DFT results

Compound; Space group; Case; Theory; Remark; Result
Ba2Pd(PO4)2; C2/m; temperature: 300 K; r2SCAN meta-GGA; -; "lattice thermal conductivity (κ_l) along [100] 3.4 W/(m·K); b-axis lattice thermal conductivity 4.7 W/(m·K); c-axis lattice thermal conductivity 3.0 W/(m·K)"
ilmenite-type calcium metastannate; -; holes; r2SCAN + spin-orbit coupling; -; "absolute Seebeck coefficient S(T = 300 K) at doping level N = 1e+18 cm⁻³ 826 uV/K; absolute Seebeck coefficient S(T = 300 K) at doping level N = 1e+19 cm⁻³ 628 uV/K; absolute Seebeck coefficient S(T = 300 K) at doping level N = 1e+20 cm⁻³ 429 uV/K; absolute Seebeck coefficient S(T = 300 K) at doping level N = 1e+21 cm⁻³ 233 uV/K"
CoTi2WN5; P3m1; -; r2SCAN meta-GGA; -; "largest site-resolved magnetic moment 0.80 Bohr magnetons; J_s 0.00 T; Fermi-level spin polarization magnitude 0.00 %; lowest energy among non-FM spin configurations, referenced to FM -9 meV per magnetic atom"
CaGdCuTeSe2; Cmcm; -; r2SCAN+rVV10 shifted to the HSE06 gap; -; "refractive index along the a axis at 589 nm 3.01; refractive index n_b at 589 nm 3.00; index of refraction along c at a wavelength of 589 nm 3.11"
Ba4Pd3Cu; Pmm2; -; r2SCAN meta-GGA; -; volume per atom 31.1 Å³ per atom
(SF3)(BF4); Pnma; (211) surface; r2SCAN+rVV10; -; surface ionisation energy 8.63 eV
BaSr7Ti8O24; Pm-3m; -; r2SCAN meta-GGA; -; net magnetization 0.00 Bohr magnetons per atom
anti-Ruddlesden–Popper Ca4As2O; I4/mmm; electrons; r2SCAN + spin-orbit coupling; -; "absolute Seebeck coefficient S(T = 900 K) at doping level N = 1e+18 cm⁻³ -519 uV/K; absolute Seebeck coefficient S(T = 900 K) at doping level N = 1e+19 cm⁻³ -323 uV/K; absolute Seebeck coefficient S(T = 900 K) at doping level N = 1e+20 cm⁻³ -149 uV/K"
Gd5O4(SeO3)2Cl3; C2/m; -; r2SCAN meta-GGA; -; "antiferromagnetic-to-paramagnetic transition temperature 3.2 K; magnetic ordering temperature in the mean-field approximation 10 K; Weiss temperature θ_W -16 K; total magnon bandwidth W_mag 0.80 meV; spin-wave velocity v_sw (maximum) 0.10 km/s"
monoclinic AlNbO4(001) contacted by trigonal Ta2C(0001); -; -; r2SCAN+rVV10 with HSE06 band edges; this method failed a lab check: a barrier's change between two metals on one substrate; "n-SBH 0.741 eV; p-SBH 4.37 eV"
ScInGa2N4; R-3m; neutral Ga_In, 32-atom supercell; HSE06 hybrid DFT; -; "computed largest E_g near the Fermi energy 2.615 eV; computed energy gap between occupied and unoccupied states 2.615 eV"
Ca2In2S5; P-3m1; -; HSE06 hybrid DFT; -; computed E_g^dir 1.67 eV